[r2SCAN+rVV10] La2Te (space group I4/mmm, tetragonal): Te 5p electron count per atom (filled states) = 4.2, EF-referenced center of mass of the occupied Te 5p partial DOS = -4.06 eV
[r2SCAN+U] ordered scheelite-type bismuth iron molybdate: nearest-neighbour Mo–O distance = 1.76 Å, nearest-neighbour Fe–O distance = 1.91 Å, nearest-neighbour Bi–O distance = 2.20 Å
[PBEsol] PdNi2Ge4 (space group R-3m, rhombohedral): average DOS within approximately ±0.2 eV of the Fermi level = 0.341 states/eV per atom, Voigt–Reuss–Hill shear modulus = 52.76 GPa, E_VRH = 140.4 GPa, single-crystal elastic constant C11 = 193.9 GPa, single-crystal elastic constant C12 = 124.3 GPa, single-crystal elastic constant C13 = 86.47 GPa
[PBEsol+D4] C2H2N2O (space group Pnma, orthorhombic), at 2 GPa: cell volume per atom = 9.5 Å^3/atom
[r2SCAN+rVV10] Ta2Te3Se (space group P-6m2): volume dependence of the magnetic moment, ∂ln m/∂ln V = 1.11, K = 33.7 GPa
[r2SCAN+rVV10] SbH (antimony monohydride) (space group C2/m, monoclinic), Mössbauer signal from 121Sb nuclei: chemical isomer shift of antimony with respect to InSb = -2.37 mm/s, antimony nuclear quadrupole coupling e²Qq = 6.00 mm/s, Vzz at the Sb nucleus = -13.7 ×10²¹ V/m², electric field gradient asymmetry η at the antimony nucleus = 0.02
[r2SCAN+U] francisite-type YCu3O2(SeO3)2Cl: Js = 0.17 T
[HSE06] BaInSiH (space group P3m1, trigonal): calculated bandgap = 0.97 eV
[r2SCAN+U] CaLa2CoO6 (space group P-1, triclinic): 300 K effective density of valence-band states NV = 2e+20 cm^-3, valence-band separation Ev1 − Ev2 within the VBM spin channel = 0.03 eV, splitting between the highest spin-up and highest spin-down valence states = 0.09 eV
[r2SCAN] VN (vanadium nitride) (space group P63/mmc, hexagonal): total magnetic moment per atom = 0.00 μB/atom
[r2SCAN] Ba2Pt6InSi (space group C2/m): single-crystal elastic constant C44 = 35.9 GPa, single-crystal elastic constant C55 = 27.4 GPa, single-crystal elastic constant C66 = 39.8 GPa, single-crystal elastic constant C15 = -4.0 GPa, single-crystal elastic constant C25 = -16.2 GPa, single-crystal elastic constant C35 = -1.6 GPa
[PBEsol] Y2NiGe3 (space group P6/mmm), +3% biaxial strain in the (11-20) plane, other dimensions held: average DOS within approximately ±0.4 eV of the Fermi level = 0.408 states/eV per atom, energy difference ΔE with respect to the unstrained lattice = 21.75 meV/atom, direction-averaged in-plane stress σip (positive for tension) = 5.814 GPa
[HSE06] Suzuki-type Na6MnCl8: calculated smallest direct band-gap energy Eg,dir = 5.41 eV
[MACE-MPA-0 (machine-learned potential)] CdZn3TeSe3 (space group Pm, monoclinic): formation energy from the elements = -0.63 eV per atom
[r2SCAN] Zr2TiInO (space group P4/mmm, tetragonal): magnetic moment at the Zr site = 0.17 Bohr magnetons, magnetic moment at the Ti site = 0.08 Bohr magnetons
[r2SCAN] Sc5S6 (space group C2/m, monoclinic): interband contribution to ε2 at 3 eV = 2.0, interband contribution to ε2 at 5 eV = 7.4